DFT results

* CaY5Bi6 (C2/m, #12): r2SCAN+rVV10 elastic stiffness constant C46 18.8 GPa
* Ca2AuZn (Amm2, #38): DFT (r2SCAN) elastic stiffness constant C11 71.0 GPa, elastic stiffness constant C12 35.2 GPa, elastic stiffness constant C13 35.4 GPa, elastic stiffness constant C22 51.1 GPa, elastic stiffness constant C23 32.5 GPa, elastic stiffness constant C33 66.3 GPa
* Ag2AlBS4 (I-4, #82): DFT (r2SCAN) elastic stiffness constant C16 -0.2 GPa
* CaNb2F12 (C2, #5): r2SCAN+rVV10 elastic stiffness constant C44 8.3 GPa, elastic stiffness constant C55 15.6 GPa, elastic stiffness constant C66 10.0 GPa, elastic stiffness constant C15 4.2 GPa, elastic stiffness constant C25 -4.1 GPa, elastic stiffness constant C35 0.5 GPa